First-principles data

1. CrV<sub>3</sub> (Fm-3m, #225): SCAN (remark: doubtful) mixing enthalpy (reference states: V and Cr, both in space group Im-3m) -25.78 meV/atom